Calculated properties

When the rubidium sodium molybdenum fluoride RbNa2MoF6 (space group Pnnm) is calculated with HSE06 hybrid DFT, the sizes of the largest moments within atomic spheres (Mo) is 1.71 μB.

When BiCdSrBaSb (space group Cmc2_1) is calculated with r2SCAN+rVV10, the energy of formation is -0.96 eV/atom.

When MnNiPr2O6 double perovskite is calculated with r2SCAN+U, the density is 7.06 g/cm³ and the energy above competing phases is -49 meV/atom.

When MnLa4OSe6 (space group P6_3mc) is calculated with r2SCAN and HSE06, the elastic constant (C11) is 109 GPa, the elastic constant (C12) is 52.3 GPa, the elastic constant (C13) is 42.5 GPa, the elastic constant (C33) is 116 GPa and the elastic constant (C44) is 26.5 GPa.

When Co3Cu intermetallic (space group Pmmn) is calculated with HSE06 hybrid DFT, the net moment is 1.50 μB/atom.

We ran BEEF-vdW on the tantalum niobium carbide Ta3Nb2C5 (space group Immm) and found that its density of states within about 0.2 eV of the Fermi level is 0.338 states/eV per atom.

We ran r2SCAN+DMFT at 600 K with a fixed double counting, paramagnetic on the chromium zinc gallium carbide Cr4ZnGaC2 (space group P-6m2) (double counting: fixed, kelvin: 600) and found that its paramagnet's gap by DMFT is 0.0 eV.

We ran r2SCAN meta-GGA on Zr6Ru5Al7 (space group P63/mcm) and found that its absorption of a small sphere in water (400 to 700 nm) is 14 μm²/μm³ and its absorption of a small sphere in water (700 to 1350 nm) is 4.2 μm²/μm³.